Simulation summary

compound & symmetry & method & result & experiment \\
\hline
Zr4RhBi2 & I4/mcm, no. 140 & r2SCAN & modulus of rigidity 49.4 GPa; modulus of elasticity 125 GPa; Poisson's ratio σ 0.26; crystal density 8.78 g/cm^3; bulk modulus 86.0 GPa; universal anisotropy index A^U 0.17 & - \\
TiPd5In2 & I4/mmm & r2SCAN & modulus of rigidity 59.1 GPa; modulus of elasticity 158 GPa; Poisson's ratio σ 0.33; crystal density 10.5 g/cm^3; bulk modulus 158 GPa; universal anisotropy index A^U 0.83 & - \\
Ca2YAgS4 & P2/m, no. 10 & r2SCAN & modulus of rigidity 34.4 GPa; modulus of elasticity 88.2 GPa; Poisson's ratio σ 0.28; crystal density 3.78 g/cm^3; bulk modulus 67.5 GPa; universal anisotropy index A^U 0.18 & - \\
Bi2SbTe & R-3m, no. 166 & r²SCAN+rVV10 & modulus of rigidity 11.3 GPa; modulus of elasticity 31.7 GPa; Poisson's ratio σ 0.41; crystal density 8.57 g/cm^3; bulk modulus 56.5 GPa; universal anisotropy index A^U 39 & - \\
KH2C10O8S4 & P-1, no. 2 & r2SCAN & modulus of rigidity 6.8 GPa; modulus of elasticity 17.8 GPa; Poisson's ratio σ 0.30; crystal density 2.01 g/cm^3; bulk modulus 12.8 GPa; universal anisotropy index A^U 7.4 & - \\
P15S2 & P1, no. 1 & r²SCAN+rVV10 & modulus of rigidity 18 GPa; modulus of elasticity 44 GPa & - \\
La4CoNi & P21/m & r2SCAN & modulus of rigidity 12.3 GPa; modulus of elasticity 33.5 GPa; Poisson's ratio σ 0.36; crystal density 6.39 g/cm^3; bulk modulus 39.6 GPa; universal anisotropy index A^U 3.8 & - \\
BaCa2Zn2Ga2 & R-3m, no. 166 & r2SCAN & modulus of rigidity 22.2 GPa; modulus of elasticity 54.6 GPa; Poisson's ratio σ 0.23; crystal density 4.31 g/cm^3; bulk modulus 31.4 GPa; universal anisotropy index A^U 0.98 & - \\
MgGaRhO4 & Imma, no. 74 & r2SCAN & modulus of rigidity 83.3 GPa; modulus of elasticity 220 GPa; Poisson's ratio σ 0.32; crystal density 5.93 g/cm^3; bulk modulus 200 GPa; universal anisotropy index A^U 0.09 & - \\
Y4Ga12Sn & Im-3m, no. 229 & r2SCAN & modulus of rigidity 22.5 GPa; modulus of elasticity 61.4 GPa; Poisson's ratio σ 0.36; crystal density 6.45 g/cm^3; bulk modulus 73.7 GPa; universal anisotropy index A^U 0.34 & - \\
Ca2Au3Sn2 & R-3m, no. 166 & r2SCAN & modulus of rigidity 26.1 GPa; modulus of elasticity 69.1 GPa; Poisson's ratio σ 0.33; crystal density 9.42 g/cm^3; bulk modulus 63.6 GPa; universal anisotropy index A^U 0.44 & - \\
Y4Ni3Ga & Pmm2, no. 25 & r2SCAN & modulus of rigidity 25.7 GPa; modulus of elasticity 69.2 GPa; Poisson's ratio σ 0.35; crystal density 5.96 g/cm^3; bulk modulus 75.6 GPa; universal anisotropy index A^U 0.60 & - \\
Hf2FeCo2IrAl2 & P-4m2, no. 115 & r2SCAN & modulus of rigidity 96.5 GPa; modulus of elasticity 244 GPa; Poisson's ratio σ 0.26; crystal density 11.4 g/cm^3; bulk modulus 172 GPa; universal anisotropy index A^U 0.18 & - \\
YAu3Ga3 & P2_1/m, no. 11 & r2SCAN & modulus of rigidity 28.3 GPa; modulus of elasticity 77.8 GPa; Poisson's ratio σ 0.38; crystal density 11.2 g/cm^3; bulk modulus 103 GPa; universal anisotropy index A^U 0.80 & - \\
211 MAX phase Hf2AlC & - & r2SCAN & modulus of rigidity 114 GPa; modulus of elasticity 271 GPa; Poisson's ratio σ 0.19; crystal density 9.94 g/cm^3; bulk modulus 144 GPa; universal anisotropy index A^U 0.02 & density = 9.94 g/cm³ (theoretical density from lattice parameters) \\
NiAgIn & Cmcm, no. 63 & r2SCAN & modulus of rigidity 34.8 GPa; modulus of elasticity 94.8 GPa; Poisson's ratio σ 0.36; crystal density 9.72 g/cm^3; bulk modulus 111 GPa; universal anisotropy index A^U 0.77 & - \\